| Compound | Space group | Theory | Result |
|---|---|---|---|
| LiCeO2 | P21/c | r²SCAN+U | average on-site force constant of Li 76 N/m; average on-site force constant of Ce 205 N/m; average on-site force constant of O 118 N/m |
| åkermanite-type Ba2CoGe2O7 | - | r²SCAN+U | average on-site force constant of Ba 99 N/m; average on-site force constant of Co 195 N/m; average on-site force constant of Ge 579 N/m; average on-site force constant of O 224 N/m |
| monoclinic InNbO4 | - | r2SCAN | average on-site force constant of In 248 N/m; average on-site force constant of Nb 492 N/m; average on-site force constant of O 218 N/m |
| Ag(XeF2)2(PF6) | I4/mcm | r²SCAN+rVV10 | average on-site force constant of Ag 70 N/m; average on-site force constant of P 841 N/m; average on-site force constant of Xe 195 N/m; average on-site force constant of F 168 N/m |
| BiCu2InSe4 | I-42m | r²SCAN+rVV10 | average on-site force constant of Bi 109 N/m; average on-site force constant of Cu 55 N/m; average on-site force constant of In 131 N/m; average on-site force constant of Se 109 N/m |
| Cs3Ti2Br9 | Cmc21 | r²SCAN+U+rVV10 | average on-site force constant of Cs 23 N/m; average on-site force constant of Ti 145 N/m; average on-site force constant of Br 59 N/m |
| NaDySe2 | R-3m | r²SCAN+rVV10 | average on-site force constant of Na 31 N/m; average on-site force constant of Dy 126 N/m; average on-site force constant of Se 95 N/m |
| LiCaNiF6 | P-31c | r²SCAN+U | average on-site force constant of Li 55 N/m; average on-site force constant of Ca 135 N/m; average on-site force constant of Ni 399 N/m; average on-site force constant of F 114 N/m |
| HP-Bi2O3 | P31c | r2SCAN | average on-site force constant of Bi 208 N/m; average on-site force constant of O 129 N/m |
| ordered MgTe0.5S0.5 | R3m | r²SCAN+rVV10 | average on-site force constant of Mg 93 N/m; average on-site force constant of Te 113 N/m; average on-site force constant of S 101 N/m |
| Sr2Np2O7 | P21/m | r2SCAN | average on-site force constant of Sr 116 N/m; average on-site force constant of Np 497 N/m; average on-site force constant of O 152 N/m |
| Sr2Mg(BO3)2 | C2/m | r2SCAN | average on-site force constant of Sr 122 N/m; average on-site force constant of Mg 164 N/m; average on-site force constant of B 621 N/m; average on-site force constant of O 304 N/m |